DFT results

monoclinic RbTlZrSe3 (space group P21/m, no. 11)
functional: r²SCAN+rVV10
conventional cell volume (12 atoms): 352.1 Å³

LaLuTa2O8 (space group P2)
functional: SCAN
unit cell volume (Z = 1): 153.4 Å³

Hf2NbMn8Al (space group P3m1)
functional: r2SCAN
volume of the conventional unit cell: 179.2 Å³
number of formula units Z: 1
volume per atom: 14.93 Å³

orthorhombic Pr4GaGe3 (space group Pmm2, no. 25)
functional: PBEsol
unit cell volume (Z = 1): 201.4 Å³

monoclinic Cd3Zn3Se5Te (space group Cm, no. 8)
functional: PBEsol
unit cell volume: 627.3 Å³
number of atoms in the cell: 24

cubic Co3CuO (space group Pm-3m, no. 221)
functional: PET-OMat-S (machine-learned potential)
unit cell volume (Z = 1): 60.77 Å³
volume per atom: 12.15 Å³

tetragonal RbInH4 (space group I-4m2, no. 119)
functional: PET-OMAD-S (machine-learned potential)
unit cell volume: 222.4 Å³
number of formula units Z: 2

tetragonal Ag3Ge5As2P4 (space group I-42m, no. 121)
functional: r2SCAN
conventional cell volume (Z = 4): 1152 Å³
volume per atom: 20.57 Å³

Nb2C (space group Pnma)
functional: r2SCAN
unit cell volume: 169.0 Å³
number of atoms in the cell: 12

Ti2Pt3 (space group Fmmm)
functional: PBEsol
unit cell volume (Z = 4): 307.4 Å³

Li2RaSnSe4 (space group I-42m)
functional: PBEsol
cell volume V (Z = 2): 436.1 Å³
volume per atom: 27.25 Å³

VAl2 (space group I4/mmm)
functional: r2SCAN
remark: not the ground state
volume of the conventional unit cell (Z = 2): 87.75 Å³

orthorhombic Rb3NbSe2Te2 (space group Fmm2, no. 42)
functional: r²SCAN+rVV10+SOC
volume of the unit cell (Z = 4): 1243 Å³

hexagonal LiPd (space group P-6m2, no. 187)
functional: PET-OMat-S (machine-learned potential)
unit-cell volume (Z = 1): 28.28 Å³

monoclinic RePtS2Se2 (space group Pm, no. 6)
functional: rev-vdW-DF2
unit cell volume (Z = 1): 116.8 Å³

AgMgAuSn (space group F-43m)
functional: PBEsol
volume of the unit cell (Z = 4): 302.1 Å³
volume per atom: 18.88 Å³

Lu2Zr2O7 (space group C2/m)
functional: PET-MAD-S 1.6 (machine-learned potential)
unit cell volume (22 atoms): 346.0 Å³

orthorhombic BaCaPtAs2 (space group Pnma, no. 62)
functional: r2SCAN
cell volume (Z = 4): 509.4 Å³

cubic Li6NO5I (space group F-43m, no. 216)
functional: WC
volume of the unit cell (Z = 4): 566.6 Å³
volume per atom: 10.90 Å³

orthorhombic Na2CuMnF8 (space group Cmmm, no. 65)
functional: r²SCAN+U
volume of the conventional unit cell (Z = 2): 303.6 Å³
volume per atom: 12.65 Å³

AuCu3-type ScPd3
functional: PBE
unit-cell volume: 64.39 Å³
number of atoms in the cell: 4

hexagonal NpCl3 (space group P63/m, no. 176)
functional: PBEsol
cell volume: 193.9 Å³
number of atoms in the cell: 8

CuAu-ordered InCuTe2
functional: HSE06
volume of the conventional unit cell: 122.4 Å³
number of formula units Z: 1

triclinic Zr3MoS4Se2Te2 (space group P1, no. 1)
functional: r²SCAN+D3(BJ)
cell volume V (12 atoms): 288.4 Å³